Simulation summary

1. MgZnO2 (space group P3m1): DFT-PBE conventional cell volume 49.09 Å³, number of formula units Z 1
2. SnPS3 (space group R-3): rVV10 conventional cell volume (hexagonal axes, 30 atoms) 738.9 Å³
3. HfMoO4 (space group P21): DFT-PBE conventional cell volume (Z = 2) 133.2 Å³, volume per atom 11.10 Å³
4. Co3NiSi4 (space group R3): GFN1-xTB (tight binding) conventional cell volume (hexagonal axes, 24 atoms) 280.4 Å³
5. PtV3O9 (space group C2/c): DFT-r2SCAN conventional cell volume 783.6 Å³, number of atoms in the cell 52, volume per atom 15.07 Å³
6. LiFeF4 (space group Cmmm): MACE-MPA-0 (machine-learned potential) conventional cell volume (12 atoms) 145.2 Å³, volume per atom 12.10 Å³
7. tin carbide (space group R3m): DFT-PBEsol conventional cell volume (hexagonal axes, 24 atoms) 389.6 Å³
8. B2 BeNi: DFT-r2SCAN conventional cell volume (2 atoms) 17.34 Å³